Calculated properties

Within r2SCAN, RhCu₂Sn₄ (R3̄m) is found to have a unscreened plasma energy of free electrons of 6.43 eV, a least unscreened plasma energy over polarisations of 5.45 eV, a lowest plasmon of 14.61 eV, a plasmonic quality −ε1/ε2 at 633 nm of 0.28, a sunlight absorbed by an opaque piece of 32 % and a daylight through a 10 nm film of 17 %. C₈H₁₄F₃PS (P1̄) was studied in r²SCAN+rVV10, where its energy above hull equals 196 meV/atom, its cohesive energy equals 4.20 eV/atom and its density equals 1.48 g/cm³.